DFT results

crystal & space group & theory & result \\
\hline
MnVO$_{3}$ & R$\bar{3}$ & r²SCAN & mass density 4.93 g/cm³ \\
TiNbB & P3m1 & PET-MAD-S 1.6 (machine-learned potential) & lowest optical phonon frequency at Γ (imaginary shown as negative) 227.4 cm^-1 \\